* Y3RhPt2In2Sn (Amm2): r2SCAN imaginary dielectric function ε_2 (interband only) at 3 eV 14, imaginary dielectric function ε_2 (interband only) at 5 eV 8.5
* Pt7Cu3 (C2/m): r2SCAN imaginary dielectric function ε_2 (interband only) at 3 eV 11, imaginary dielectric function ε_2 (interband only) at 5 eV 4.6
* As₂Rh₃Sb₂ (#14): r2SCAN imaginary dielectric function ε_2 (interband only) at 0.5 eV 44, imaginary dielectric function ε_2 (interband only) at 0.75 eV 36, imaginary dielectric function ε_2 (interband only) at 1 eV 26, imaginary dielectric function ε_2 (interband only) at 1.25 eV 27, imaginary dielectric function ε_2 (interband only) at 1.5 eV 26, imaginary dielectric function ε_2 (interband only) at 2 eV 21
* Ba₆Bi₂NS (#225): r2SCAN+rVV10 imaginary dielectric function ε_2 (interband only) at 0.5 eV 16, imaginary dielectric function ε_2 (interband only) at 0.75 eV 5.7, imaginary dielectric function ε_2 (interband only) at 1 eV 0.99, imaginary dielectric function ε_2 (interband only) at 1.25 eV 0.40, imaginary dielectric function ε_2 (interband only) at 1.5 eV 0.29, imaginary dielectric function ε_2 (interband only) at 2 eV 6.0
* ordered Ba₀.₅Sr₀.₅NiP (#164): r2SCAN imaginary dielectric function ε_2 (interband only) at 0.5 eV 8.6, imaginary dielectric function ε_2 (interband only) at 0.75 eV 30, imaginary dielectric function ε_2 (interband only) at 1 eV 15, imaginary dielectric function ε_2 (interband only) at 1.25 eV 7.1, imaginary dielectric function ε_2 (interband only) at 1.5 eV 7.6, imaginary dielectric function ε_2 (interband only) at 2 eV 8.5
* Pt4Zn3In (I4/mmm): r2SCAN imaginary dielectric function ε_2 (interband only) at 0.5 eV 12, imaginary dielectric function ε_2 (interband only) at 0.75 eV 22, imaginary dielectric function ε_2 (interband only) at 1 eV 17, imaginary dielectric function ε_2 (interband only) at 1.25 eV 18, imaginary dielectric function ε_2 (interband only) at 1.5 eV 13, imaginary dielectric function ε_2 (interband only) at 2 eV 11
* Cu₂Ga₅Sr (#71): r2SCAN imaginary dielectric function ε_2 (interband only) at 3 eV 13, imaginary dielectric function ε_2 (interband only) at 5 eV 5.6
* Ti6Au2ON (Fm-3m): r2SCAN imaginary dielectric function ε_2 (interband only) at 3 eV 9.7, imaginary dielectric function ε_2 (interband only) at 5 eV 7.2
* AsGe₂Pd₈ (#71): r2SCAN imaginary dielectric function ε_2 (interband only) at 0.5 eV 73, imaginary dielectric function ε_2 (interband only) at 0.75 eV 53, imaginary dielectric function ε_2 (interband only) at 1 eV 53, imaginary dielectric function ε_2 (interband only) at 1.25 eV 37, imaginary dielectric function ε_2 (interband only) at 1.5 eV 30, imaginary dielectric function ε_2 (interband only) at 2 eV 19
* Au₂MgPt (#119): r2SCAN imaginary dielectric function ε_2 (interband only) at 3 eV 10, imaginary dielectric function ε_2 (interband only) at 5 eV 5.3
* HfLi₃S₆Sc₂ (#12): r2SCAN imaginary dielectric function ε_2 (interband only) at 3 eV 1.1, imaginary dielectric function ε_2 (interband only) at 5 eV 5.4
* Au₅Sn (#65): r2SCAN imaginary dielectric function ε_2 (interband only) at 0.5 eV 87, imaginary dielectric function ε_2 (interband only) at 0.75 eV 47, imaginary dielectric function ε_2 (interband only) at 1 eV 50, imaginary dielectric function ε_2 (interband only) at 1.25 eV 29, imaginary dielectric function ε_2 (interband only) at 1.5 eV 20, imaginary dielectric function ε_2 (interband only) at 2 eV 13
* InPt₂Zn (#139): r2SCAN imaginary dielectric function ε_2 (interband only) at 3 eV 13, imaginary dielectric function ε_2 (interband only) at 5 eV 7.7
* MoV₅ (#164): r2SCAN imaginary dielectric function ε_2 (interband only) at 3 eV 24, imaginary dielectric function ε_2 (interband only) at 5 eV 10
* Cu₂Sn₃ (#167): r2SCAN imaginary dielectric function ε_2 (interband only) at 3 eV 7.1, imaginary dielectric function ε_2 (interband only) at 5 eV 4.4
* Ag₇Ga₂Mg₃ (#139): r2SCAN imaginary dielectric function ε_2 (interband only) at 3 eV 11, imaginary dielectric function ε_2 (interband only) at 5 eV 2.8